Crystal & Symmetry & Functional & Result \\
\hline
V₄Au₅ & I4/mmm, #139 & DFT (PBE) & cell volume (Z = 2) 290.3 Å³ \\
RuNi₃Cu₃Al & R3m, #160 & DFT (PBEsol) & cell volume (hexagonal axes) 275.6 Å³; number of atoms in the cell 24; volume per atom 11.49 Å³ \\
ZnBe₄S₅ & Imm2, #44 & DFT (r2SCAN) & cell volume (20 atoms) 307.4 Å³ \\
SrGd7Sc8HO15 & Cm & hybrid DFT (HSE06) & cell volume 1128 Å³; number of atoms in the cell 64; volume per atom 17.63 Å³ \\